At the r2SCAN+rVV10 level, YAu4P2F (space group C2/m) shows a volume of the conventional unit cell (Z = 4) of 632.3 Å³.
At the PBEsol level, La$_2$Co$_3$RhPt$_6$ (space group C2/m) (remark: not the ground state) shows a conventional cell volume (24 atoms) of 405.9 Å³.
At the r2SCAN level, NaYIn$_2$Br$_6$ (space group R3) shows a cell volume V (hexagonal axes) of 1038 Å³ and a number of formula units Z of 3.
At the PBEsol level, CuPt-ordered Ga2PAs (space group R3m) shows a unit cell volume (hexagonal axes) of 256.1 Å³ and a number of formula units Z of 3.
According to r2SCAN+rVV10, KPdTe (space group P4/nmm) has a volume of the conventional unit cell (6 atoms) of 165.7 Å³ and a volume per atom of 27.62 Å³.
At the PBEsol level, TiZrCN (space group R3m) shows a unit cell volume (hexagonal axes) of 131.4 Å³ and a number of formula units Z of 3.
At the PET-MAD-S 1.6 (machine-learned potential) level, Ir$_7$Hg (space group Fm$\bar{3}$m) shows a cell volume of 474.7 Å³ and a number of formula units Z of 4.
At the r2SCAN level, RbGaSn$_2$O$_6$ (space group C2/m) shows a unit cell volume (40 atoms) of 572.4 Å³.
According to PBEsol, Ta$_2$RhCo (space group P4/mmm) has a cell volume (4 atoms) of 58.07 Å³.
At the r2SCAN level, TiAlGe (space group Cmcm) shows a unit cell volume (Z = 4) of 188.4 Å³ and a volume per atom of 15.70 Å³.
According to PET-OMAD-S (machine-learned potential), BeZnTeS (space group Cm) has a volume of the conventional unit cell of 325.6 Å³ and a number of atoms in the cell of 16.
At the HSE06 level, BaLa$_2$TiO$_6$ (space group C2/m) shows a cell volume of 309.8 Å³ and a number of atoms in the cell of 20.
At the r2SCAN level, PbAu2ZnGa (space group P3m1) (remark: doubtful: it relaxed to a cell whose proportions differ from the given one's by over 8%) shows a unit cell volume (5 atoms) of 108.6 Å³ and a volume per atom of 21.72 Å³.
According to r2SCAN+D3(BJ), Sn$_2$TiS$_2$Se$_4$ (space group P3m1) has a volume of the conventional unit cell (Z = 1) of 215.0 Å³.
At the PET-OMAD-S+D3(BJ) (machine-learned potential) level, InSb3SeSTe4 (space group Pm) shows a unit cell volume of 273.4 Å³ and a number of formula units Z of 1.
At the r2SCAN+rVV10 level, Tb$_4$Bi$_3$ (space group I$\bar{4}$3d) shows a unit cell volume of 817.9 Å³ and a number of atoms in the cell of 28.